Simulation summary

## Ga2InLi (P4/mmm, no. 123)
isotropic Eliashberg theory in PBEsol results
isotropic Eliashberg Tc: 4.4 K

## In5RhZr (P4/mmm, no. 123)
isotropic Eliashberg theory in r2SCAN results
isotropic Eliashberg Tc: 0.4 K

## MoScSi (Pnma, no. 62)
isotropic Eliashberg theory in r2SCAN results
isotropic Eliashberg Tc: 0.0 K